Calculated properties

r2SCAN predicts that Bi2Pt3Sb2 (No. 14) has a plasma frequency of 3.38 eV, a rms Fermi velocity of 4.98 ×10⁵ m/s, a resistivity times mean free path of 23.1 ×10⁻¹⁶ Ω m², a lowest plasma frequency of 3.11 eV, a highest plasma frequency of 3.57 eV and a resistivity times mean free path along best axis of 21.3 ×10⁻¹⁶ Ω m². r2SCAN predicts that Tl2Pd (No. 140) has a plasma frequency of 5.09 eV, a rms Fermi velocity of 7.24 ×10⁵ m/s, a resistivity times mean free path of 15.4 ×10⁻¹⁶ Ω m², a lowest plasma frequency of 4.34 eV, a highest plasma frequency of 5.43 eV and a resistivity times mean free path along best axis of 14.1 ×10⁻¹⁶ Ω m². r2SCAN predicts that AlCuHf (No. 38) has a plasma frequency of 2.93 eV, a rms Fermi velocity of 3.08 ×10⁵ m/s, a resistivity times mean free path of 19.2 ×10⁻¹⁶ Ω m², a lowest plasma frequency of 2.89 eV, a highest plasma frequency of 3.00 eV and a resistivity times mean free path along best axis of 18.4 ×10⁻¹⁶ Ω m². r2SCAN predicts that Pt4Ru (No. 87) has a plasma frequency of 5.32 eV, a rms Fermi velocity of 3.63 ×10⁵ m/s, a resistivity times mean free path of 7.18 ×10⁻¹⁶ Ω m², a lowest plasma frequency of 5.23 eV, a highest plasma frequency of 5.48 eV and a resistivity times mean free path along best axis of 6.68 ×10⁻¹⁶ Ω m². r2SCAN gives Zr2Sc2Y (No. 127) a plasma frequency of 2.72 eV, a rms Fermi velocity of 2.98 ×10⁵ m/s, a resistivity times mean free path of 21.1 ×10⁻¹⁶ Ω m², a lowest plasma frequency of 2.41 eV, a highest plasma frequency of 3.25 eV and a resistivity times mean free path along best axis of 15.2 ×10⁻¹⁶ Ω m². r2SCAN predicts that Ti2Zr3Sc (No. 189) has a plasma frequency of 2.10 eV, a rms Fermi velocity of 2.36 ×10⁵ m/s, a resistivity times mean free path of 28.6 ×10⁻¹⁶ Ω m², a lowest plasma frequency of 1.73 eV, a highest plasma frequency of 2.26 eV and a resistivity times mean free path along best axis of 26.9 ×10⁻¹⁶ Ω m². r2SCAN gives SrCaAgSi3 (Fmmm) a plasma frequency of 1.68 eV, a rms Fermi velocity of 4.33 ×10⁵ m/s, a resistivity times mean free path of 77.1 ×10⁻¹⁶ Ω m², a lowest plasma frequency of 1.36 eV, a highest plasma frequency of 2.18 eV and a resistivity times mean free path along best axis of 48.4 ×10⁻¹⁶ Ω m². r2SCAN gives Zn5Cu (No. 51) a plasma frequency of 7.93 eV, a rms Fermi velocity of 13.5 ×10⁵ m/s, a resistivity times mean free path of 11.0 ×10⁻¹⁶ Ω m², a lowest plasma frequency of 7.73 eV, a highest plasma frequency of 8.05 eV and a resistivity times mean free path along best axis of 10.6 ×10⁻¹⁶ Ω m².